DFT results

K2Cu2OsO6 (space group R-3m); DFT (r2SCAN); first-neighbor distance r(Cu–O) 1.84 angstrom; first-neighbor distance r(Os–O) 1.88 angstrom; first-neighbor distance r(K–O) 2.78 angstrom
Cs3As2Cl9 (space group P-3m1); r2SCAN+rVV10; Kurtz–Perry effective second-harmonic generation coefficient d_KP 0.00 pm/V; maximum SHG coefficient d for parallel pump and harmonic polarizations 0.00 pm/V
ordered Ba0.5Sr0.5 (space group P-6m2); DFT (r2SCAN); plasma frequency 1.45 eV; √⟨v_F²⟩ 3.21 ×10⁵ m/s; resistivity–mean free path product (ρλ) 85.8 ×10⁻¹⁶ Ω m²; lowest Drude plasma frequency 1.29 eV; largest principal plasma frequency 1.72 eV; best-axis ρλ 64.8 ×10⁻¹⁶ Ω m²
ordered Sn0.5Ge0.5(001) surface (space group Pmma), 6.2 Å film, hydrogen-capped; DFT-PBEsol; surface electron affinity 4.26 eV
O as an interstitial at the interface of NiSi(001) on Si(001), 0.56×10¹⁴ per cm²; DFT (r2SCAN) (remark: another sort of site lies lower; the contact is strongly strained; an idealized interface; this method failed its lab check); ΔE_seg (bulk Si → interface) -0.99 eV; interface segregation energy with respect to a bulk-like site in NiSi -3.15 eV
FrBaSbS4 (space group P2_1/m); r2SCAN+rVV10; number of 5p electrons per barium atom in filled states 6.0; band center ε_5p − E_VBM of occupied Ba states -11.68 eV; number of 5s electrons per antimony atom in filled states 1.3; band center ε_5s − E_VBM of occupied Sb states -10.42 eV; number of 5p electrons per antimony atom in filled states 2.6; number of 3p electrons per sulfur atom in filled states 4.9
ordered Hf0.5Ti1.5CAs (space group P3m1); DFT (r2SCAN); color coordinate L* 73; a* coordinate in CIELAB color space 1; b* 0.00; C*_ab 1
MgBe2Te3 (space group Cc), F_Te defect, site 4a at 0.36 0.4 0.1, in the growth that favours it most; r2SCAN+rVV10 with HSE06 band edges; E_f(q = +1, E_F = E_VBM) 0.61 eV; E_f(q = 0, E_F = E_VBM) 2.56 eV; E_f(q = -1, E_F = E_VBM) 4.32 eV
Ti4WC4N (space group R-3m), N_C^0 defect (next to 3 Ti and 3 W), 40-atom cell, from the pure elements; DFT (r2SCAN); defect formation energy -1.33 eV
ordered BaZr0.5Ti0.5N2 (space group P4mm), +2.4% biaxial strain in the (001) plane, other dimensions held; DFT (LDA); minimum optical phonon frequency ω_min at the Γ point (imaginary modes negative) 71.69 cm^-1
Ca2MgAs2 (space group Cmc21), Nd on Ca's site, site 4a at 0 0.2 0.34; hybrid DFT (HSE06) (remark: 4f levels left out); trap level E_t − E_v (0/+) 1.87 eV; trap depth E_c − E_t (0/+) 0.02 eV
CaBi2TiO6 (space group R3); DFT (r2SCAN); modulus of elasticity in shear 25.3 GPa; Young's modulus (Y) 68.9 GPa; transverse contraction ratio 0.36; mass density 7.09 g cm⁻³; bulk modulus (K) 74.2 GPa; universal anisotropic index 3.5
LaOS (space group Cmce); r2SCAN with spin–orbit coupling; conductivity-to-relaxation-time ratio (undoped, a direction, 900 K) 7.9e-06 ×10¹⁸ per Ω m s; conductivity-to-relaxation-time ratio (undoped, b direction, 900 K) 0.00041 ×10¹⁸ per Ω m s; intrinsic c-axis conductivity per unit relaxation time (σ_c/τ) at T = 900 K 0.00042 ×10¹⁸ per Ω m s
cadmium diphosphide (CdP2) (space group Pna2_1); DFT (r2SCAN); linear thermal expansion coefficient α_a at 300 K 5.5 ppm/°C; axial thermal expansivity (1/b)(db/dT) at 300 K 8.3 ppm/°C; linear thermal expansion coefficient along the c axis at 300 K 6.3 ppm/°C
MgHCl (space group P6_3/mmc), +2.25% biaxial strain in the (11-20) plane; B3LYP; calculated energy band gap 4.55 eV
InxGa1−xAs (x = 0.5625)–In0.5625Al0.4375As0.9375Sb0.0625 heterointerface, coherently strained to (001)-oriented InP; HSE06 with spin–orbit coupling; conduction-band edge of the second layer above that of the first layer 0.423 eV; valence-band edge of the first layer above that of the second layer 0.147 eV; calculated energy gap of the first layer 0.601 eV; calculated energy gap of the second layer 1.17 eV
CaZrGeO5 (space group C2/c); the Bethe-Salpeter equation (on r2SCAN's bands); lowest singlet exciton binding energy from the Bethe–Salpeter equation 0.710 eV; energy of the first bright exciton relative to the lowest singlet exciton 0.000 meV; offset above S_1 of the lowest singlet exciton that is not optically dark 0.000 meV; total oscillator strength of the first bright excitonic transition 0.15 per nm³; polarization-maximized oscillator strength of the lowest bright excitonic transition 0.5 per nm³; energy of the lowest singlet exciton relative to the lowest triplet 96.6 meV
Ca2La2Mg3 (space group Cmmm); DFT (r2SCAN); plasma frequency 2.02 eV; √⟨v_F²⟩ 2.94 ×10⁵ m/s; resistivity–mean free path product (ρλ) 38.6 ×10⁻¹⁶ Ω m²; lowest Drude plasma frequency 1.44 eV; largest principal plasma frequency 2.34 eV; best-axis ρλ 30.6 ×10⁻¹⁶ Ω m²
Hf15SiO32 (space group I-4), no spin; DFT (r2SCAN); average volume per atom 11.1 Å3/atom
Na2V(CO3)(PO4) (space group P2_1); r2SCAN+U; number of 3d electrons per vanadium atom in filled states 3.1; band center ε_3d − E_VBM of occupied V states -2.15 eV; number of 2p electrons per carbon atom in filled states 1.4; band center ε_2p − E_VBM of occupied C states -7.26 eV; number of 3p electrons per phosphorus atom in filled states 1.0; band center ε_3p − E_VBM of occupied P states -6.68 eV
Sr3Tl5 (space group Cmcm); DFT (r2SCAN); width of the hyperbolic frequency range 0.00 eV; mean imaginary part of the interband dielectric function from 800 to 2500 nm 52
SrBaSi (space group P4_2/mmc); DFT (LDA); minimum optical phonon frequency ω_min at the Γ point (imaginary modes negative) 16.00 cm^-1
CaH4As2O8 (space group P-1); r2SCAN with spin–orbit coupling; magnitude of the valence-band spin splitting 0.00 meV; spin-splitting coefficient α_VB 0.00 eV Å; conduction band spin-splitting energy 0.00 meV; coefficient α of the linear-in-k spin splitting in the conduction band 0.00 eV Å
HgBeSe2 (space group I-42d), La_Hg defect; r2SCAN with HSE06 band edges (remark: further charges may be stable); no. of unpaired e⁻ (charge +1) 0.00; no. of unpaired e⁻ (charge 0) 1